- SrMoMnP₂ in I4̄m2: r²SCAN C11 140 GPa, C12 72.4 GPa, C13 48.6 GPa, C33 98.6 GPa, C44 29.2 GPa, C66 73.2 GPa
- Sc₂Ge₀.₇Si₁.₃O₇ in C2/m, statistically disordered mixed crystal: HSE computed band gap including spin-orbit coupling 6.42 eV, computed Eg^dir 6.61 eV, computed band gap bowing parameter 0.07 eV
- La₅CuZn₄ in P4/mmm: r²SCAN R at λ = 450 nm 64 %, R at λ = 550 nm 61 %, R at λ = 633 nm 57 %, R at λ = 650 nm 57 %
- RhZn₄Ga in C2/c: r²SCAN ε″ (interband, 3 eV) 22, ε″ (interband, 5 eV) 8.4
- TiSi₂O₆ in C2/c: r²SCAN root-mean-square displacement of Ti along one axis at 0 K 0.038 Å, root-mean-square displacement of Si along one axis at 0 K 0.041 Å, root-mean-square displacement of O along one axis at 0 K 0.056 Å
- C₄H₇N₂O₃PZn in P2₁2₁2₁: r2SCAN+rVV10 shifted to the HSE06 gap long-wavelength index of refraction 1.66, high-frequency relative permittivity 2.75, RI at 589 nm 1.68, long-wavelength Δn 0.118, birefringence at a wavelength of 589 nm 0.127, V-number 44
- La₃IrAl₃Sn₂ in P6̄2m: r²SCAN mean atoms-in-molecules (AIM) basin volume for La 23.3 Å3, mean atoms-in-molecules (AIM) basin volume for Ir 36.1 Å3, mean atoms-in-molecules (AIM) basin volume for Al 15.7 Å3, mean atoms-in-molecules (AIM) basin volume for Sn 35.0 Å3
- La2HfN2Se2 in I4/mmm, holes: r2SCAN with spin–orbit coupling (remark: The undoped crystal's own electrons and holes change the coefficient by 10 μV/K or more up to 10¹⁸ per cm³ at 900 K, and the second set's often at heavier doping and lower temperature too. Those values hang on the gap, and on giving electrons and holes the same relaxation time. r2SCAN usually makes a gap too narrow. HSE06 gives these bands a gap of 1.59 eV) Seebeck coefficient at room temperature and a carrier concentration of 1e+18 cm⁻³ 394 μV K⁻¹, Seebeck coefficient at room temperature and a carrier concentration of 1e+19 cm⁻³ 207 μV K⁻¹, Seebeck coefficient at room temperature and a carrier concentration of 1e+20 cm⁻³ 79 μV K⁻¹, Seebeck coefficient at room temperature and a carrier concentration of 1e+21 cm⁻³ 27 μV K⁻¹